formula	space group	system	functional	calculated bandgap [eV]	experiment
CsAuS2O8	P-1, triclinic	-	GW (G0W0@HSE06)	5.51	-
K3BiPu2S6	C2/m	-	HSE06	2.88	-
Rb2PbO3	Cmc2_1, orthorhombic	-	HSE06	2.74	-
carbon	Fd-3m, cubic	-	HSE06	5.30	band gap 5.4 eV (diamond, 300 K)
PaRuV2O8	Cmmm, orthorhombic	-	HSE06	1.56	-
triiron nitride	P6_322, hexagonal	-	HSE06	0.00	-
C30H30N8O6	P-1	-	HSE06	3.53	-
RbPuRuO6	Imma, orthorhombic	-	HSE06	1.55	-
boron monoselenide	R-3m, rhombohedral	-	r²SCAN+rVV10	2.04	-
MgInF3	Pm-3m, cubic	-	HSE06	3.70	-
MgZnZrO4	Imma, orthorhombic	-	HSE06	4.91	-
CuZn2As2O8	P-1, triclinic	-	TPSSh	2.50	-
PtS6Br2	P-1, triclinic	-	HSE06	2.40	-
PtPd2Zn6	C2/m, monoclinic	(001) in-plane biaxial strain of -2.25%	LDA	0.00	-
Cs2Ga2As2O7	Imm2, orthorhombic	-	HSE06	4.91	-
Hf3Fe2Ni	P4/mmm	-	r2SCAN	0.00	-
mercury(II) telluride	P3_221, trigonal	(11-20) in-plane biaxial strain of +2%	r2SCAN	1.11	unstrained HgTe (zincblende, F-43m): band gap 0.0 eV (298 K, zero-gap, direct)
KCrS3	Immm, orthorhombic	-	HSE06	1.87	-
Al4CO4	Cmc21	-1% biaxial strain in the (001) plane	evGW0@PBEsol	6.01	-
TaSbV2O10	Amm2, orthorhombic	-	LDA+U	1.77	-
Sr2CoZrO6	Fm-3m, cubic	-	HSE06	2.35	-
Ti2MnCo5B2	P4/mbm, tetragonal	-	r2SCAN	0.00	-
PdAg	Pm-3m, cubic	-	sX-LDA	0.00	-
TlGaO3	P6_3/mmc, hexagonal	-	r²SCAN+rVV10	0.79	-
K2CrHf2Se6	C2/m, monoclinic	-	HSE06	1.27	-
RbTi2(PO4)3	P213	-	HSE06	4.50	-
Ca3Al3SbSi2O14	P321, trigonal	-	HSE06	6.00	-
BaZn2AlGe (100)	I4mm, tetragonal	d_slab = 8.9 Å	r2SCAN	0.00	-
AgCu2Se2	P-3m1, trigonal	-	r²SCAN+rVV10	0.00	-
La3UO6Cl3	P63/m	-	HSE06	3.15	-
Fe2Co	I4/mmm, tetragonal	-	r2SCAN	0.00	-
CaNi2SiAs	I4mm, tetragonal	-	r²SCAN+rVV10	0.00	-